Simulation summary

r²SCAN run on TlBH4 (P42/nmc) finished: scattering efficiency S of the strongest band at Raman shifts from 1800 to 2800 cm⁻¹ = 623.6 10⁻⁹ per cm and steradian